With r2SCAN, we obtain for FeCu₄Zn₅ (P4/mmm, tetragonal) a site moments (Fe) of 2.82 μB.
Calculations on Eu₃Os₂O₁₀ (C2/m, monoclinic) with r2SCAN yield a site moments (Os) of 0.06 μB.
Calculations on CsCe2Cl6 (P-31m) with r²SCAN+U yield a site moments (Ce) of 1.38 μB.
With r2SCAN, we obtain for Bi₂NpO₆ (Pnnm, orthorhombic) a site moments (Np) of 0.88 μB.
With r2SCAN, we obtain for CuMgIn₄S₈ (R3m, rhombohedral) a site moments (Cu) of 0.34 μB.
With r2SCAN, we obtain for NiPS (P213) a site moments (Ni) of 0.45 μB and a site moments (S) of 0.06 μB.
Calculations on C₂₂H₃₂CuF₂N₄O₆ (P1̄, triclinic) with r²SCAN+rVV10 yield a site moments (Cu) of 0.63 μB.
With r2SCAN, we obtain for CoUS3 (Pnma) a site moments (Co) of 1.12 μB and a site moments (U) of 1.85 μB.
With r2SCAN, we obtain for λ-WFe₂ a site moments (W) of 0.11 μB.
With r²SCAN+U, we obtain for TlCaVF6 (Imma) a site moments (V) of 1.52 μB.
With r²SCAN+rVV10, we obtain for Ce₄GePo₃ (I4/mmm, tetragonal) a site moments (Ge) of -0.04 μB.
With r2SCAN, we obtain for Ni2Pd9Pt (P4/mmm) a site moments (Ni) of 1.21 μB and a site moments (Pt) of 0.30 μB.